Simulation summary

When Tm2FeB4 (Ibam, orthorhombic) is calculated with GGA-PBE, the volume of the conventional unit cell (Z = 4) is 403.5 Å³.
When In2ZrSe3 (P21/m, monoclinic) is calculated with r2SCAN+rVV10, the cell volume (12 atoms) is 324.8 Å³.
We ran r²SCAN on ZnAuF3 (P31m, trigonal) and found that its unit cell volume (15 atoms) is 204.1 Å³.
We ran r²SCAN on Mo2WAl (P4/mmm) and found that its unit-cell volume (4 atoms) is 61.92 Å³.
When HfTi3Si4 (Pm) is calculated with r²SCAN, the volume of the unit cell (8 atoms) is 122.7 Å³.
We ran MACE-MPA-0 (machine-learned potential) on MoSiC2 (R3m, rhombohedral) and found that its unit cell volume (hexagonal axes) is 140.1 Å³ and its number of formula units Z is 3.
We ran r2SCAN+U on MgMn(CO3)2 (R-3, rhombohedral) and found that its cell volume V (hexagonal axes) is 293.7 Å³, its number of formula units Z is 3 and its volume per atom is 9.790 Å³.
When RuFe3C4 (R3, rhombohedral) is calculated with GGA-PBEsol, the unit cell volume (hexagonal axes, 24 atoms) is 211.0 Å³.
When Sr2SnI6 (R-3m) is calculated with r2SCAN+D3(BJ), the volume of the conventional unit cell (hexagonal axes, Z = 3) is 1196 Å³.
We ran r²SCAN on Ba2Sr2Be2(CN2)3N2 (P4/mbm) and found that its cell volume V (Z = 2) is 483.5 Å³ and its volume per atom is 14.22 Å³.
We ran TPSS on cubic perovskite lead titanium oxide and found that its volume of the conventional unit cell (5 atoms) is 61.16 Å³.
We ran r2SCAN+U on VReF6 (R-3, rhombohedral) and found that its unit cell volume (hexagonal axes, Z = 3) is 328.3 Å³.
We ran PET-OMat-S (machine-learned potential) on lanthanum cobalt manganese oxide (Fm-3m, cubic) and found that its cell volume V (Z = 4) is 463.8 Å³.
We ran r²SCAN on Y4Rh4Si7 (Cmcm, orthorhombic) and found that its volume of the unit cell is 1062 Å³ and its number of formula units Z is 4.
When C5H8NO4Tl (P21, monoclinic) is calculated with r2SCAN+rVV10, the unit cell volume (76 atoms) is 726.6 Å³.
When Ga3AlO6 (R-3, rhombohedral) is calculated with r²SCAN, the unit cell volume (hexagonal axes, 60 atoms) is 563.4 Å³ and the volume per atom is 9.390 Å³.
When ScBP2 (Amm2, orthorhombic) is calculated with CHGNet 0.3.0 (machine-learned potential), the volume of the conventional unit cell is 488.7 Å³, the number of formula units Z is 8 and the volume per atom is 15.27 Å³.
We ran r²SCAN on In5Al2GaP3Sb5 (Pm, monoclinic) and found that its cell volume V (16 atoms) is 467.0 Å³.
We ran r²SCAN on Fr2NbSeI4Cl (I4mm, tetragonal) and found that its unit cell volume (Z = 2) is 764.5 Å³.
We ran GGA-PBEsol on zirconium diphosphide (Pnma, orthorhombic) and found that its volume of the conventional unit cell (Z = 4) is 195.0 Å³ and its volume per atom is 16.25 Å³.
We ran HSE06 on Mg2V3O8 (P63mc, hexagonal) and found that its unit cell volume is 273.0 Å³ and its number of atoms in the cell is 26.
We ran r²SCAN on Sn4Hg2S3Te3 (Pm) and found that its unit-cell volume is 358.2 Å³ and its number of atoms in the cell is 12.
When Ta4Rh (I4/m, tetragonal) is calculated with vdW-DF2, the cell volume (10 atoms) is 182.4 Å³.
When Mo2SeTe3 (Pm, monoclinic) is calculated with LDA, the unit cell volume is 282.8 Å³ and the number of formula units Z is 2.
When PtCoO2 delafossite is calculated with PW91, the conventional cell volume (hexagonal axes) is 126.6 Å³ and the number of formula units Z is 3.
When Mg6TeS5 (Pm) is calculated with vdW-DF-cx, the cell volume V is 299.6 Å³, the number of atoms in the cell is 12 and the volume per atom is 24.97 Å³.
When CaBePH (P3m1, trigonal) is calculated with HSE06, the volume of the conventional unit cell (4 atoms) is 53.96 Å³.
When Rb2CdSnTe4 (I-42m, tetragonal) is calculated with r2SCAN+rVV10, the unit cell volume is 573.8 Å³ and the number of atoms in the cell is 16.
When IrPtAu2 (P-6m2, hexagonal) is calculated with GGA-PBE, the unit cell volume (Z = 1) is 65.99 Å³.
When Zr2Rh2BiSb (P-4m2, tetragonal) is calculated with r²SCAN, the unit-cell volume (Z = 1) is 128.1 Å³.
When AlB2-type niobium diboride is calculated with PET-MAD (a learned potential that was trained on r2SCAN), at its own relaxed structure and not DFT's, the cell volume V (Z = 1) is 27.99 Å³.
When Hf2CoGeSi3 (Cmcm) is calculated with GGA-PBE, the cell volume V (28 atoms) is 443.2 Å³.